## MgCu₃B (Pm3̄m, No. 221)
vdW-DF3-opt1 results
softest optical mode frequency at q = 0 (negative if unstable): -34.19 cm^-1

## RaPb₄S₅ (Immm, No. 71)
r2SCAN results
electronic band gap at the r2SCAN level without SOC: 1.35 eV

## CuPd₂F₆ (Pbca, No. 61)
r2SCAN results
calculated E_gap: 1.4 eV

## Li₂CrP₂O₇ (P2₁, No. 4)
r2SCAN+U results
hole mass 8° off the bc-plane normal: 6.0 mₑ
effective mass of holes in the b direction: 9.1 mₑ
mh at 8° to [001]: 49 mₑ

## LaYTe₃ (Cmcm, No. 63), Pr on the La site, growth conditions giving the lowest defect formation energy
r2SCAN+rVV10 with HSE06 band edges results
formation energy (charge 0, Fermi level at VBM): 0.06 eV

## LaAuSb₂ (P4/nmm, No. 129)
r2SCAN+rVV10 results
unscreened Drude plasma energy: 4.47 eV
minimum Drude plasma frequency over polarization directions: 1.41 eV
energy of the lowest-lying plasmon: 13.36 eV
percentage of solar radiation absorbed by an opaque slab: 45 %
light transmittance τv of a 10 nm layer: 17 %
width of the hyperbolic region: 0.58 eV

## PbAl₂O₄ (Ama2, No. 40)
r2SCAN results
largest linear electro-optic coefficient: 3.19 pm/V
maximum electro-optic figure of merit n³r: 20.9 pm/V
maximum electro-optic figure of merit n³r/ε (ε along the field): 1.06 pm/V

## AgCo₂O₄ (Fd3̄m, No. 227)
r2SCAN results
density: 6.70 g/cm3
ΔE vs. competing phases: 91 meV atom⁻¹
cohesion energy: 4.34 eV atom⁻¹
DOS at the Fermi level: 0.52 per eV per atom

## Ba3YU2O9 (Cm)
r2SCAN+U shifted to the HSE06 gap results
refractive index at 589 nm in a direction 24° from the a axis: 2.10
refractive index at 589 nm at 23° to the c axis: 2.17
RI at 589 nm (along b): 2.22

## NiRh4ZnGa2 (P4/mmm)
r2SCAN results
N_3d(EF) of Ni in states/(eV·Ni atom): 0.96
N_4d(EF) of Rh in states/(eV·Rh atom): 0.37
N_3d(EF) of Zn in states/(eV·Zn atom): 0.009
N_4s(EF) of Ga in states/(eV·Ga atom): 0.023
N_4p(EF) of Ga in states/(eV·Ga atom): 0.099

## LaCo₂Ga₅ (Immm, No. 71)
r2SCAN results
distance between the nearest cobalt and gallium atoms: 2.26 Å
distance between the nearest lanthanum and gallium atoms: 3.31 Å

## Cd₃MgO₄ (Pmmm, No. 47), cell parameters taken from Ca₃MgO₄
HSE06 results
calculated minimum vertical band gap: 1.267 eV